Simulation summary

formula & space group & system & theory & remark & result \\
\hline
Sr2Pt2Zn15 & R-3m & - & r2SCAN & - & resistivity times mean free path along worst axis 25.0 ×10⁻¹⁶ Ω m² \\
YPd3Zn2 & P63/mmc & - & r2SCAN & - & volume 16.9 Å³ per atom \\
ordered Hf0.5Zr1.5Zn & P4/mmm & - & r2SCAN & - & states at the Fermi level 0.79 per eV per atom \\
CsSrBiBr6 & P312 & (11-20) biaxial strain, ε = +0.8% & r2SCAN & - & theoretical band gap 4.05 eV \\
CsAs4N3O6 & P6/mmm & - & HSE06 & - & mean electron mass 0.43 electron masses \\
Tl3Er3ZrSe8 & R-3m & - & r²SCAN+rVV10 shifted to the HSE06 gap & - & refractive index at long wavelengths 2.74; electronic permittivity 7.52; refractive index at 589 nm 3.15; birefringence at long wavelengths 0.069; birefringence at 589 nm 0.060; onset of direct absorption at 1 per μm 2.18 eV \\
CsMgAsO4 & R-3 & - & r2SCAN & - & electron density of states mass 0.45 m_e; effective density of conduction states at 300 K 7.6e+18 per cm³; distance to the next conduction band 1.18 eV; hole mass 10 m_e; hole density of states mass 18 m_e; effective density of valence states at 300 K 1.9e+21 per cm³ \\
BaBiPuO6 & P-31c & - & r²SCAN+U & - & volume 18.2 Å³ per atom \\
rock-salt vanadium carbide & Fm-3m & - & r2SCAN & - & net moment 0.00 μB per atom \\
kalicinite (potassium bicarbonate) & - & - & r²SCAN+rVV10 & - & vibrational free energy (50 K) 133 meV/atom; vibrational free energy (100 K) 131 meV/atom; vibrational free energy (200 K) 120 meV/atom; vibrational free energy (298 K) 104 meV/atom; vibrational free energy (600 K) 27 meV/atom; vibrational free energy (1000 K) -121 meV/atom \\
scandium oxychloride & Pmmn & at a temperature of 300 K & r²SCAN+rVV10 & - & lattice thermal conductivity (a) 14 W/(m K); lattice thermal conductivity (b) 11 W/(m K); lattice thermal conductivity (c) 1.1 W/(m K) \\
cesium ozonide & P21/c & - & r²SCAN and HSE06 & - & highest polar longitudinal frequency 1081 cm-1 \\
Na3GaCr2O6 & C2/m & - & r²SCAN+U & - & electron mass (along a) 3.7 m_e; electron mass (along b) 5.1 m_e; electron mass (normal to the ab plane) 6.5 m_e \\
TaMoCoPt & P-1 & - & r2SCAN & - & density of states within about 0.4 eV of the Fermi level 0.640 states/eV per atom \\
ordered Ga0.875Al0.125Te0.125Se0.875 & P3m1 & - & HSE06+D3 & - & theoretical smallest direct gap 1.553 eV \\
Rb3NpO4(OH)2·H2O & P21/c & - & r2SCAN & - & energy above hull 0.0 meV/atom; cohesive energy 4.28 eV/atom; density 4.61 g/cm³; formation energy with spin-orbit coupling -1.916 eV/atom \\
YB2 deposited on AlN (10-10) & - & - & r²SCAN with HSE06 band edges & this method failed its lab check & electron barrier 2.75 eV; hole barrier 2.86 eV \\
SiO2 (110) [I-42d] on a HfO2 (100) [Pca21] substrate & - & - & r²SCAN+rVV10 with HSE06 band edges & - & valence offset (film less substrate) -1.21 eV; conduction offset (film less substrate) 0.58 eV \\
amorphous Al2O3 with an Ag3Os overlayer & - & - & r²SCAN with HSE06 band edges & a learned potential made the glass; doubtful & hole barrier 4.222 eV \\
ZrNbNi6 & Pmm2 & - & r2SCAN & - & mean surface energy of the equilibrium shape 2.399 J/m²; share of the equilibrium shape on its main form of face 29 %; flatness of the equilibrium shape 1.03; elongation of the equilibrium shape 1.01; sphericity of the equilibrium shape 0.96; formation energy of a 5 nm particle -0.099 eV per atom \\
KBiO2(11-1) slab & C2/c & - & r²SCAN+rVV10 & - & surface energy 0.42 J/m² \\
NaCoF3 & Pnma & - & r²SCAN+U & - & energy above hull 0.0 meV/atom; density 3.94 g/cm³ \\
CuPS2 & R3m & - & MACE-MPA-0 (machine-learned potential) & without LO-TO splitting & top optical phonon 433 cm⁻¹ \\
chalcopyrite ZnSiSb2 & - & electron transport & HSE06 + SOC & - & Seebeck coefficient at 600 K (doping 1e+18 per cm³) -625 μV/K; Seebeck coefficient at 600 K (doping 1e+19 per cm³) -428 μV/K; Seebeck coefficient at 600 K (doping 1e+20 per cm³) -238 μV/K; Seebeck coefficient at 600 K (doping 1e+21 per cm³) -93 μV/K \\